Computed values

| crystal | symmetry | system | method | remark | result | lab value |
|---|---|---|---|---|---|---|
| Ti2AlCu | P4/mmm | - | MACE-MPA-0 (machine-learned potential) | - | lowest Γ-point phonon frequency excluding acoustic modes (imaginary reported as negative) 151.5 cm^-1 | - |
| MoNi4 | I4/m | - | DFT-PBEsol | - | lowest Γ-point phonon frequency excluding acoustic modes (imaginary reported as negative) 205.6 cm^-1 | - |
| InCuS2 | P3m1 | - | DFT-PBEsol | - | lowest Γ-point phonon frequency excluding acoustic modes (imaginary reported as negative) 72.85 cm^-1 | - |
| CuPS3 | P42/mnm | neutral P-site vacancy (V(P)), P-rich | DFT-r2SCAN | - | E_f 2.44 eV | - |
| Cs2TlI5 | I4mm | - | r2SCAN+rVV10 | - | I 5p-band center vs. VBM (occupied states) -1.37 eV | - |
| Sc6Rh7Al16 | Fm-3m | - | DFT-r2SCAN | - | Sc 3d orbital occupancy per atom 1.8; occupied Sc 3d band centre relative to EF -1.91 eV; Rh 4d orbital occupancy per atom 8.5; occupied Rh 4d band centre relative to EF -3.30 eV; Al 3p orbital occupancy per atom 2.3; occupied Al 3p band centre relative to EF -3.76 eV | - |
| La9Co2NiBi3 | P-3m1 | under uniaxial strain of -1.2% in the [1-100] direction | DFT-r2SCAN | - | strain energy 0.612 meV/atom; σ (uniaxial, tension positive) -0.539 GPa | - |
| AlHfBi | P4/nmm | in the MgHfBi lattice | DFT-r2SCAN | without LO-TO splitting | highest phonon wavenumber at q = 0 (without LO–TO splitting) 238 cm^-1 | - |
| 4H-GaAs | P63mc | - | DD-r2SCANH with spin-orbit coupling | - | calculated band gap Eg 1.27 eV | GaAs (phase not stated): band gap 1.43 eV (near room temperature) |
| amorphous 56Al2O3-26K2O-18Y2O3 (mol%) | - | - | r2SCAN+rVV10 | a learned potential made the glass | density ρ 3.078 g cm⁻³; E-modulus 70.298 GPa; ⟨CN_cation⟩ 5.177; average nearest-neighbor bond length 2.256 Å; energy of formation -3.111 eV/atom | - |
| ordered Ba2Ge0.5Si0.5S4 | Pmc21 | - | r2SCAN + SOC | - | spin splitting of the valence band 7 meV; spin-splitting parameter α of the valence band 0.16 eV Å; SOC-induced conduction-band spin splitting 0.00 meV | - |
| beta-Ca3N2 | - | at a temperature of 600 K | DFT-r2SCAN | - | wavenumber below which vibrational modes carry 50% of the heat current 81 cm^-1; wavenumber below which vibrational modes carry 90% of the heat current 245 cm^-1 | - |
| amorphous 77.3TiO2-18.4Nb2O5-4.3Ta2O5 (mol%) | - | - | r2SCAN+rVV10 | a learned potential made the glass | high-frequency dielectric constant 5.42; static dielectric constant 29.2 | - |
| SrAgP2O7 | P21/c | - | DFT-r2SCAN | - | valence-band separation Ev1 − Ev2 within the VBM spin channel 0.03 eV | - |
| Tl2ZrI6 (0001) | R-3 | - | band alignment in G0W0 (on r2SCAN's bands) | - | E_vac − E_VBM at the G0W0 level 7.28 eV; EA (G0W0, most stable surface) 4.14 eV | - |
| InSnBi | P3m1 | - | DFT-r2SCAN | - | lattice parameter a 4.435 Å; lattice constant c 5.435 Å; density ρ 7.938 g cm⁻³; mean nearest-neighbor separation 3.088 Å; average distance d_avg from Bi to the 6 nearest atoms 3.148 Å | - |
| La2AlN3 | C2/c | - | DFT-r2SCAN | - | energy above hull (E_hull) 0.0 meV/atom; cohesive energy of the solid 5.89 eV/atom; density ρ 6.26 g cm⁻³ | - |
| Na2Li2SnO4 | C2/m | +3% uniaxial strain along [100] | CAM-B3LYP | - | calculated band gap Eg 6.77 eV | - |
| As2SO6 | P21212 | - | r2SCAN+rVV10 | - | average Bader charge of As 1.91 e; average Bader charge of S 4.04 e; average Bader charge of O -1.31 e | - |
| ordered CsSb0.5As0.5 | P212121 | - | r2SCAN+rVV10 | - | modulus of rigidity (G) 5 GPa; E-modulus 14 GPa | - |
| Sr2Sb3 | P21/c | - | r2SCAN+rVV10 shifted to the HSE06 gap | - | real part of the refractive index for E ∥ b at 589 nm 3.07; index of refraction at 589 nm for light polarized 19° from the c-axis 3.77; refractive index for 589 nm light polarised at an angle of 19° to the a-axis 3.78 | - |
| Ca3Ga3N5 | P-1 | - | DFT-r2SCAN | - | volume 13.8 Å^3/atom | - |
| BaAsSe3 | P21/c | at 300 K | r2SCAN+rVV10 | - | wavenumber below which vibrational modes carry 50% of the heat current 22 cm^-1; wavenumber below which vibrational modes carry 90% of the heat current 65 cm^-1 | - |
| AgHg2InS4 | I-42m | - | r2SCAN+rVV10 | - | Pugh ratio (K/G) 4.80; longitudinal wave velocity 3.56 km s⁻¹; vt 1.44 km s⁻¹; mean sound velocity vm 1.63 km s⁻¹; ΘD 166 K; minimum lattice thermal conductivity 0.42 W/mK | - |